DFT results

Ni6CuZn5 (space group #71); DFT (r2SCAN); V/N: 11.4 Å3/atom
MgIr6Al5 (space group #71); DFT (r2SCAN); shear modulus μ: 140 GPa; Young's modulus E: 352 GPa
Ge2Ta2O7 (space group #36), hole carriers; r²SCAN+SOC; 600 K Seebeck coefficient when doped to 1e+18 carriers per cubic centimeter: 684 uV/K; 600 K Seebeck coefficient when doped to 1e+19 carriers per cubic centimeter: 486 uV/K; 600 K Seebeck coefficient when doped to 1e+20 carriers per cubic centimeter: 291 uV/K; 600 K Seebeck coefficient when doped to 1e+21 carriers per cubic centimeter: 132 uV/K
Sc4GeSe2S (space group P2/m); DFT (r2SCAN); calculated VBM–CBM gap: 0.00 eV
ZrMnNi (space group #38); DFT (r2SCAN); E_f: -0.30 eV atom⁻¹
SnTaTe2 (space group P-6m2); r²SCAN+rVV10; V/N: 28.1 Å3/atom
KCoO2 (space group #129), +2% isotropic strain within the (001) plane; PET-OMat-S (machine-learned potential) (remark: not the ground state; without LO-TO splitting); highest-frequency Γ mode without LO–TO splitting: 752 cm-1
Ca3Hf2PbO9 (space group #164); PBEsol0; lowest q = 0 optical phonon frequency ν_opt (minus sign if imaginary): -217.1 cm-1
NbV2B (space group #63); DFT (r2SCAN); magnitude of the V quadrupole coupling constant: 3.36 MHz; V NQR frequency ν_NQR (highest line): 0.693 MHz; EFG tensor eigenvalue Vzz for B: 0.24 ×10²¹ V/m²; ηQ(B): 0.76; magnitude of the B quadrupole coupling constant: 0.239 MHz; B NQR frequency ν_NQR (highest line): 0.131 MHz
MnFe5Si4 (space group #12); DFT (r2SCAN); ρ: 7.14 g cm⁻³; decomposition energy (negative if stable): 32 meV per atom; cohesive energy Ec: 4.78 eV atom⁻¹; N(EF): 0.20 per eV per atom
ScZrNiCu (space group #38); DFT (r2SCAN); ρλ along the worst axis: 19.1 ×10⁻¹⁶ Ω m²
NaMnInCl6 (space group #102); hybrid DFT (HSE06); calculated VBM–CBM gap: 3.99 eV